Simulation summary

Calculations on NbOBr₃ in P4̄2₁m, no. 113 with r2SCAN+rVV10 yield a formation energy relative to the convex hull of 0.0 meV atom⁻¹, an atomization energy per atom of 4.38 eV per atom and a ρ_calc of 4.45 g cm⁻³. Calculations on K3Y(AsO4)2 in P-3m1 with r2SCAN yield a formation energy relative to the convex hull of 10 meV atom⁻¹, an atomization energy per atom of 4.73 eV per atom and a ρ_calc of 3.61 g cm⁻³. Calculations on Tl₆SnCl₈ in R3̄, no. 148 with r2SCAN+rVV10 yield a formation energy relative to the convex hull of 41 meV atom⁻¹, an atomization energy per atom of 3.05 eV per atom, a ρ_calc of 5.82 g cm⁻³ and a SOC-corrected formation energy of -1.109 eV per atom. With r2SCAN+rVV10, we obtain for CsPuBr₅ in P1̄, no. 2 a formation energy relative to the convex hull of 38 meV atom⁻¹, an atomization energy per atom of 3.45 eV per atom, a ρ_calc of 5.12 g cm⁻³ and a SOC-corrected formation energy of -1.763 eV per atom. As measured, GaCl2 (Pnna) has a density of 2.74 g/cm³ (orthorhombic, 298 K). Calculations on GaCl2 in Pnna with r2SCAN+rVV10 yield a formation energy relative to the convex hull of 30 meV atom⁻¹, an atomization energy per atom of 3.11 eV per atom and a ρ_calc of 2.96 g cm⁻³. With r2SCAN+rVV10, we obtain for Rb₃Ge₂Cl₇ in I4/mmm, no. 139 a formation energy relative to the convex hull of 38 meV atom⁻¹, an atomization energy per atom of 3.30 eV per atom and a ρ_calc of 3.04 g cm⁻³. Calculations on Rb₂WBr₄Cl₂ in C2/m, no. 12 with r2SCAN+U+rVV10 yield a formation energy relative to the convex hull of 24 meV atom⁻¹ and a ρ_calc of 4.51 g cm⁻³. With r2SCAN+rVV10, we obtain for Cs₃Pm₂DySe₆ in C2/m, no. 12 (remark: 4f levels left out) a formation energy relative to the convex hull of 3 meV atom⁻¹ and a ρ_calc of 5.55 g cm⁻³. With r2SCAN+rVV10, we obtain for RbK3Na2Bi2 in P3m1 a formation energy relative to the convex hull of 5 meV atom⁻¹, an atomization energy per atom of 1.89 eV per atom, a ρ_calc of 3.49 g cm⁻³ and a SOC-corrected formation energy of -0.511 eV per atom. Experimentally, Pb3Si2O7 (R-3c) has a density of 6840 kg/m³. Calculations on barysilite-type Pb₃Si₂O₇ with r2SCAN yield a formation energy relative to the convex hull of 0.0 meV atom⁻¹, an atomization energy per atom of 5.33 eV per atom, a ρ_calc of 6.72 g cm⁻³ and a SOC-corrected formation energy of -2.110 eV per atom. With r2SCAN+rVV10, we obtain for ZnIn2SeS3 in P1 a formation energy relative to the convex hull of 25 meV atom⁻¹, an atomization energy per atom of 3.49 eV per atom and a ρ_calc of 4.56 g cm⁻³. Calculations on PbFe(TeO₃)₂ in C2/c, no. 15 with r2SCAN+U+rVV10 yield a formation energy relative to the convex hull of 107 meV atom⁻¹, a ρ_calc of 6.01 g cm⁻³ and a SOC-corrected formation energy of -1.194 eV per atom. With r2SCAN, we obtain for RbTlOsF₆ in P312, no. 149 a formation energy relative to the convex hull of 78 meV atom⁻¹, an atomization energy per atom of 4.00 eV per atom, a ρ_calc of 5.29 g cm⁻³ and a SOC-corrected formation energy of -2.183 eV per atom. Calculations on Li₄Co₃V(PO₄)₄ in Pm, no. 6 with r2SCAN+U yield a formation energy relative to the convex hull of 12 meV atom⁻¹ and a ρ_calc of 3.69 g cm⁻³. With r2SCAN+U, we obtain for BaSr₂CuF₈ in P1̄, no. 2 a formation energy relative to the convex hull of 76 meV atom⁻¹ and a ρ_calc of 4.49 g cm⁻³. Calculations on HoVO4 in I41/a with r2SCAN (remark: 4f levels left out) yield a formation energy relative to the convex hull of 22 meV atom⁻¹ and a ρ_calc of 6.68 g cm⁻³. Calculations on RbCaAsO4 in Cmcm with r2SCAN yield a formation energy relative to the convex hull of 26 meV atom⁻¹, an atomization energy per atom of 4.66 eV per atom and a ρ_calc of 3.98 g cm⁻³. With r2SCAN+rVV10, we obtain for CaSn₂S₄ in Pnma, no. 62 a formation energy relative to the convex hull of 79 meV atom⁻¹, an atomization energy per atom of 4.07 eV per atom, a ρ_calc of 3.56 g cm⁻³ and a SOC-corrected formation energy of -0.998 eV per atom. With r2SCAN+rVV10, we obtain for C₈H₁₂Li₂N₂O₁₃ in P2₁/m, no. 11 a formation energy relative to the convex hull of 116 meV atom⁻¹, an atomization energy per atom of 4.77 eV per atom and a ρ_calc of 1.85 g cm⁻³. Calculations on RbAuGeSe₃ in C2/m, no. 12 with r2SCAN+rVV10 yield a formation energy relative to the convex hull of 14 meV atom⁻¹, an atomization energy per atom of 3.41 eV per atom, a ρ_calc of 5.39 g cm⁻³ and a SOC-corrected formation energy of -0.601 eV per atom. With r2SCAN+rVV10, we obtain for C₉H₈OS in P2₁2₁2₁, no. 19 a formation energy relative to the convex hull of 310 meV atom⁻¹, an atomization energy per atom of 4.91 eV per atom and a ρ_calc of 1.37 g cm⁻³. With r2SCAN, we obtain for ZrMo6S8 in R-3 a formation energy relative to the convex hull of 16 meV atom⁻¹, an atomization energy per atom of 5.14 eV per atom and a ρ_calc of 5.85 g cm⁻³. Calculations on MgTlSb in Pnma, no. 62 with r2SCAN+rVV10 yield a formation energy relative to the convex hull of 0.0 meV atom⁻¹, an atomization energy per atom of 2.63 eV per atom, a ρ_calc of 6.87 g cm⁻³ and a SOC-corrected formation energy of -0.281 eV per atom. With r2SCAN, we obtain for Ba2Cu4USe6 in P21/c a formation energy relative to the convex hull of 0.0 meV atom⁻¹, an atomization energy per atom of 4.34 eV per atom, a ρ_calc of 6.69 g cm⁻³ and a SOC-corrected formation energy of -1.243 eV per atom. Calculations on GeVF₅ in C2/c, no. 15 with r2SCAN+U yield a formation energy relative to the convex hull of 35 meV atom⁻¹ and a ρ_calc of 3.68 g cm⁻³. With r2SCAN+U, we obtain for Cu2OF2 in Ibam a formation energy relative to the convex hull of 212 meV atom⁻¹ and a ρ_calc of 5.38 g cm⁻³. Calculations on KTl₂NdI₆ in R3, no. 146 with r2SCAN+rVV10 (remark: 4f levels left out) yield a formation energy relative to the convex hull of 66 meV atom⁻¹, a ρ_calc of 4.86 g cm⁻³ and a SOC-corrected formation energy of -1.207 eV per atom. With r2SCAN+U, we obtain for K₄CuNp₃O₁₂ in I4/mmm, no. 139 a formation energy relative to the convex hull of 53 meV atom⁻¹ and a ρ_calc of 6.31 g cm⁻³. Calculations on Cs2Be2S3 in C2/c with r2SCAN+rVV10 yield a formation energy relative to the convex hull of 23 meV atom⁻¹, an atomization energy per atom of 3.97 eV per atom and a ρ_calc of 3.15 g cm⁻³. With r2SCAN, we obtain for Zr₃O₃N₂ in Cmcm, no. 63 a formation energy relative to the convex hull of 7 meV atom⁻¹, an atomization energy per atom of 7.30 eV per atom and a ρ_calc of 5.06 g cm⁻³. Calculations on Pr₃Au₃Bi₄ in I4̄3d, no. 220 with r2SCAN+rVV10 (remark: 4f levels left out) yield a formation energy relative to the convex hull of 0.0 meV atom⁻¹, a ρ_calc of 11.38 g cm⁻³ and a SOC-corrected formation energy of -0.838 eV per atom. With r2SCAN+U, we obtain for Co3TeO6 in C2/c a formation energy relative to the convex hull of 0.0 meV atom⁻¹, a ρ_calc of 5.88 g cm⁻³ and a SOC-corrected formation energy of -1.292 eV per atom.